Task: estimate the PBEsol result for Pb2Mo2NO5 [P4/mmm].
Answer: unit cell volume (10 atoms) 125.2 Å³ and volume per atom 12.52 Å³

Q: What does PET-OMat-S (machine-learned potential) give for rhombohedral CSi$_4$ [#160]?
A: The unit cell volume (hexagonal axes, 30 atoms) is 481.8 Å³.